First-principles data

At the r²SCAN+rVV10 level, Cs2VAl2As4 (#132) shows a computed band gap of 0.0 eV.